Calculated properties

monoclinic Sc8MgZr2 (#12) by r2SCAN -> field gradient Vzz (Mg) 0.19 ×10²¹ V/m², field gradient's asymmetry (Mg) 0.13, quadrupole coupling size (Mg) 0.930 MHz, highest NQR line (Mg) 0.278 MHz, field gradient Vzz (Zr) -2.35 ×10²¹ V/m², field gradient's asymmetry (Zr) 0.97
orthorhombic CuAu6Zn5 (#65) by r2SCAN -> formation energy -0.2 eV per atom
ScAuSi (P-62m) by r2SCAN -> sunlight absorbed by an opaque piece 49 %, daylight through a 10 nm film 23 %, width of hyperbolic range 0.00 eV, mean interband ε2 from 800 to 2500 nm 27
tetragonal Cu6TaNbS8 (#115) by r2SCAN (remark: signs depend on the cell's orientation) -> electrons' part of the Pockels coefficient (r51) 0.80 pm/V, electrons' part of the Pockels coefficient (r13) 0.80 pm/V
triclinic C26H31NO3 (#1) by r2SCAN+rVV10 shifted to the HSE06 gap -> refractive index at long wavelengths 1.69, electronic permittivity 2.84, refractive index at 589 nm 1.71, birefringence at long wavelengths 0.096, birefringence at 589 nm 0.105, Abbe number 36
orthorhombic MoMnP (210) surface (#62) by r2SCAN -> work function 4.4 eV
tetragonal LaAlN2 (#122) by r2SCAN -> volume 14 Å³ per atom
monoclinic Zn2CrWO6 (#14) by r2SCAN+U -> other spins edge below the valence band top 1.91 eV, other spins edge above the conduction band bottom 0.67 eV
ScCoPtAl (F-43m) by r2SCAN -> unscreened plasma energy of free electrons 4.10 eV, lowest plasmon 15.42 eV, sunlight absorbed by an opaque piece 49 %, daylight through a 10 nm film 27 %, mean interband ε2 from 800 to 2500 nm 16
tetragonal Nb5Fe (#123), biaxial ε∥ = +1.6%, (001) plane by r2SCAN+rVV10 -> density of states within about 0.2 eV of the Fermi level 1.056 states/eV per atom, spin polarisation near the Fermi level 6.65 %, largest spin moment on one atom 2.218 μB, energy relative to the unstrained cell 6.243 meV/atom, mean in-plane stress, positive in tension 3.705 GPa
amorphous W67B33 by r2SCAN (remark: a learned potential made the glass; not converged) -> thermopower at 300 K -2.5 μV/K
AuBe5-type ZrNi5 (#216) by PBEsol+SOC -> net magnetic moment 0.1 μB per atom
tetragonal Ag2HgSiS4 (#121), F substituting for S by HSE06 -> transition level above valence band (+1/-1) 1.29 eV, transition level below conduction band (+1/-1) 0.24 eV
tetragonal Ti3Fe2Be (#123) by r2SCAN -> resistivity times mean free path along worst axis 50.5 ×10⁻¹⁶ Ω m²
monoclinic Cs3Ce2ThS6 (#12) by r2SCAN+rVV10 -> sizes of spin moments (with spin-orbit coupling, Ce) 1.06 μB
tetragonal La2CoNi3As4 (#115) by r2SCAN+SOC -> spin magnetisation 0.11 T